MACE-MPA-0 (machine-learned potential) run on Ti₇TaN₄ (P3m1, no. 156) finished: bulk elastic modulus = 189 GPa
r2SCAN+rVV10 run on C₄H₄O₂N₂ (P-1, no. 2) finished: ΔE_hull = 251 meV/atom, cohesive energy (E_coh) = 4.95 eV atom⁻¹, ρ = 1.74 g/cm^3
DFT (r2SCAN) run on Ti2Rh2Sn (P4/mbm) finished: reflectance (λ = 450 nm) = 55 %, reflectance (λ = 550 nm) = 57 %, reflectance (λ = 633 nm) = 59 %, reflectance (λ = 650 nm) = 59 %
r2SCAN+U run on TiMnO₃ (Pnma, no. 62) finished: average spin moment ms per Mn site including the moments it induces = 5 μB
AMSET without the carriers' screening of phonons (r2SCAN's bands fitted to HSE06's, with spin-orbit coupling) run on HgMgTeSe (R3m, no. 160) finished: p-type carrier mobility at 600 K computed with AMSET = 35 cm²/Vs, p-type PF_max (AMSET, 600 K) = 5.7 μW/(cm K²), AMSET thermopower at 600 K for 10¹⁹ cm⁻³ hole doping = 292 μV K⁻¹, maximum p-type thermoelectric figure of merit at 600 K (assumed κL) = 0.29, μh (AMSET, 600 K, second-best axis) = 52 cm²/Vs, inverse hole lifetime due to polar phonons in the impurity-free crystal at 600 K = 148.4 per ps
DFT (r2SCAN) run on Pt2Ag5 (C2/m) finished: density of states at the Fermi energy = 0.27 per eV per atom
DFT (r2SCAN) run on LiCmTiO₄ (P4/nmm, no. 129) finished: per-atom curium 6d orbital population (occupied states) = 1.2, mean energy of filled Cm 6d states referenced to the top of the valence band = -3.20 eV, per-atom curium 5f orbital population (occupied states) = 7.1, mean energy of filled Cm 5f states referenced to the top of the valence band = -1.10 eV, Ti 3d electron count per atom (filled states) = 2.0, centroid of the occupied Ti 3d PDOS (E_VBM = 0) = -4.33 eV
hybrid DFT (HSE06) run on a-SiN₁.₃₃₃, As_Si defect (remark: this method missed its lab check in oxides; a learned potential made the glass; only 2 of 6 sites gave a value) finished: SD of vertical charge transition level from E_VBM across defect sites (q: +1 → 0) = 0.25 eV
DFT (r2SCAN) run on ZrMgO₃ (R-3, no. 148) finished: effective hole mass parallel to the ab plane = 4.0 m_e, hole effective mass along c = 3.4 m_e
HSE06+SOC run on SnTeSe₄ (C2/m, no. 12) finished: undoped Seebeck coefficient at 300 K = -116 μV K⁻¹, undoped Seebeck coefficient at 600 K = -91 μV K⁻¹, undoped Seebeck coefficient at 900 K = -79 μV K⁻¹
r2SCAN with HSE06 band edges run on YSrF₅ (C2/c, no. 15), Mg_Y defect (remark: further charges may be stable) finished: transition level ε(0/−) measured from the VBM = 1.76 eV, transition level ε(0/−) measured down from the CBM = 7.72 eV
DFT (r2SCAN) run on SiO₂ (I-42d, no. 122) finished: constant-volume temperature coefficient of the bandgap at 300 K = -1.05 meV/K, explicit (electron-phonon) part of the zero-point shift of Eg = -746 meV, electron-phonon renormalization of the band gap at 300 K (fixed lattice) = -940 meV
r2SCAN+rVV10 run on C2H8CdCl3N (P21/c) finished: electron m* (∥ b) = 0.76 m_e, me* at 17° from [10−1] = 0.97 m_e, me* at 4° from [101] = 1.3 m_e
hybrid DFT (HSE06) run on FeSbS (Pmn2₁, no. 31) (remark: doubtful) finished: formation energy = -0.12 eV atom⁻¹
r2SCAN+D4 run on Ag₂Sr₂AsPO₈ (Amm2, no. 38) finished: direction-averaged hole mass mh (harmonic mean) = 1.735 m_e, highest zone-center phonon frequency of the computed cell = 1024 cm-1, energy relative to the composition-weighted average of SrAgAsO₄ and SrAgPO₄ in their Cmcm forms = 3.457 meV/atom
LAK run on ZnSn₄PbSe₆ (P2/m, no. 10) (remark: doubtful: so small a gap may close between the k-points) finished: computed E_gap = 0.06 eV
HSE06+SOC run on V₂Mg₃O₈ (Cmce, no. 64), free carriers (electrons) (remark: The electrons are so heavy that they may hop rather than move in bands, which the calculation assumes) finished: Seebeck coefficient α for a doping density of 1e+18/cm³ at 900 K = -863 μV K⁻¹, Seebeck coefficient α for a doping density of 1e+19/cm³ at 900 K = -665 μV K⁻¹, Seebeck coefficient α for a doping density of 1e+20/cm³ at 900 K = -466 μV K⁻¹, Seebeck coefficient α for a doping density of 1e+21/cm³ at 900 K = -269 μV K⁻¹
r2SCAN+U run on Mn₃CoMgO₈ (C2/m, no. 12) finished: ΔE_hull = 126 meV/atom, ρ = 4.45 g/cm^3
DFT (r2SCAN) run on PbCd₂Ti₁₀B₁₆ (P3m1, no. 156) finished: formation energy = -0.92 eV atom⁻¹
DFT (r2SCAN) run on Mn₄ZrHf (P6₃mc, no. 186) finished: net magnetization = 0.00 μ_B/atom
r2SCAN+rVV10 run on Tl₂K₂Te₂Se (C2/m, no. 12) finished: principal EFG component Vzz at the K site = 2.20 ×10²¹ V/m², ηQ(K) = 0.18, magnitude of e²qQ/h at the K site = 3.21 MHz, highest K NQR frequency = 1.62 MHz, ηQ(Tl) = 0.99
r2SCAN+U+rVV10 run on CuTl₃Rb₃Cl₈ (C2/m, no. 12) finished: ΔE_hull = 84 meV/atom, ρ = 3.99 g/cm^3, formation energy with SOC = -1.404 eV atom⁻¹
AM05 run on Bi₂SO₆ (C2/c, no. 15) (remark: doubtful: it includes the strain energy of another functional's geometry) finished: formation energy = -1.37 eV atom⁻¹
DFT (r2SCAN) run on Au₄Y₃Ge₄ (Immm, no. 71) finished: electronic density of states N(EF) with SO coupling = 0.21 per eV per atom
DFT (r2SCAN) run on Zr2TaGe2 (P4/mbm) finished: CIELAB lightness = 73, a* = 1, CIELAB b* = 2, C* value in CIELAB color space = 3
DFT (r2SCAN) run on Zn₂Au₄Ce (I4/mmm, no. 139) finished: dNN(Zn–Zn) = 2.67 angstrom, dNN(Au–Au) = 2.78 angstrom, shortest Ce–Au bond length = 2.99 angstrom
PET-OMat-S (machine-learned potential) run on Ir₃Ge₂ (P-3m1, no. 164) finished: G_VRH = 67.19 GPa, modulus of elasticity (Hill average) = 181.7 GPa, C11 = 306.3 GPa, C12 = 156.9 GPa, C13 = 174.9 GPa, C33 = 230.8 GPa
DFT (r2SCAN) run on MoPaK₂O₆ (I4/mmm, no. 139) finished: average spin moment ms per Mo site including the moments it induces = 0.88 μB
r2SCAN+rVV10 run on Ag₂LaBaSb₂ (P-3m1, no. 164) finished: principal EFG component Vzz at the Ba site = -2.41 ×10²¹ V/m², ηQ(Ba) = 0.00, magnitude of e²qQ/h at the Ba site = 13.7 MHz, highest Ba NQR frequency = 6.87 MHz, principal EFG component Vzz at the La site = 1.42 ×10²¹ V/m², ηQ(La) = 0.00
r2SCAN+rVV10 run on Sm₂NdK₃Te₆ (C2/m, no. 12) finished: electron m* (∥ b) = 0.41 m_e, me* along a = 0.41 m_e, me* (⊥ ab) = 0.71 m_e
DFT (r2SCAN) run on Ga₃ZnTi₅ (P6₃/mcm, no. 193) finished: elongation ratio of the Wulff shape = 1, flatness of the equilibrium crystal shape = 1.06, Wulff area fraction of the main facet family = 41.4 %, weighted surface energy of the Wulff shape = 1.85 J/m², nanoparticle formation energy (size 5 nm) = -0.232 eV atom⁻¹, equilibrium crystal shape (ECS) sphericity Ψ = 0.96
DFT (r2SCAN) run on RhInMgO₄ (P4₁22, no. 91) finished: magnitude of e²qQ/h at the In site = 59.7 MHz, highest In NQR frequency = 9.81 MHz, principal EFG component Vzz at the Rh site = -0.73 ×10²¹ V/m², ηQ(Rh) = 0.52